K5AuBi2 in R-3m | hybrid DFT (HSE06) | volume of the conventional unit cell (hexagonal axes): 942.3 Å³ | number of atoms in the cell: 24 | volume per atom: 39.26 Å³
Al4V2O11 in P321 | r2SCAN+U | volume of the conventional unit cell: 189.7 Å³ | number of formula units Z: 1
Ta5W in P-3m1 | EAM (force field) | volume of the conventional unit cell (6 atoms): 105.5 Å³ | volume per atom: 17.58 Å³
LuPtIn in P-62m | DFT (r2SCAN) | volume of the conventional unit cell: 186.8 Å³ | number of formula units Z: 3
Ag8SnSe6 in Pmn21 | B3LYP (remark: it relaxed far from the starting structure) | volume of the conventional unit cell: 785.7 Å³ | number of atoms in the cell: 30 | volume per atom: 26.19 Å³
SrMnCO2 in Pmmm | DFT (PBEsol) | volume of the conventional unit cell: 56.56 Å³ | number of atoms in the cell: 5
Al4W5ReN12 in Amm2 | DFT (r2SCAN) | volume of the conventional unit cell: 428.1 Å³ | number of atoms in the cell: 44
Ga5N2As3 in R3m | HISS | volume of the conventional unit cell (hexagonal axes, Z = 3): 527.0 Å³ | volume per atom: 17.57 Å³
W2AlPt in Pmmm | MACE-MPA-0 (machine-learned potential) | volume of the conventional unit cell (Z = 1): 61.45 Å³
Cd6S3SeTe2 in P3m1 | Stillinger-Weber (force field) | volume of the conventional unit cell (12 atoms): 337.2 Å³
Cs4PtAu2 in I-42d | DFT (r2SCAN) | volume of the conventional unit cell (Z = 4): 1175 Å³
NaLa2VO6 in C2/m | PBE+U | volume of the conventional unit cell (Z = 4): 590.8 Å³